Computed values

| crystal | symmetry | functional | average volume per atom [Å3/atom] |
|---|---|---|---|
| Ni3 S2 Tl2 | R-3m, No. 166 | r2SCAN | 17.2 |